Calculated properties

Within r2SCAN, Ti2MoIn [Fm-3m] is found to have a heat of formation of -0.20 eV atom⁻¹.

Hf2PSe2 [R-3m] was studied in optB86b-vdW (remark: doubtful: it includes the strain energy of another functional's geometry), where its heat of formation equals -1.35 eV atom⁻¹.